{"compound": "bilayer ThNI", "method": "r2SCAN+rVV10", "remark": "this method failed a lab check: normal stiffness", "interlayer normal stiffness [GPa/nm]": 31.7}